{"formula": "Rb2Na2Sn2Sb2BrCl", "sg": "R3m", "case": "temperature: 600, bands: hse06, carriers: electrons, doping: 19", "xc": "strained cells' levels (r²SCAN, without spin-orbit coupling)", "electrons' deformation potential [eV]": 2.1}
{"formula": "LaBiO4", "sg": "C2/c", "xc": "strained cells' levels (r²SCAN, without spin-orbit coupling)", "electrons' deformation potential [eV]": 2.0}
{"formula": "Ag2SiSe3", "sg": "Cmc2_1", "xc": "strained cells' levels (r²SCAN, without spin-orbit coupling)", "electrons' deformation potential [eV]": 5.5}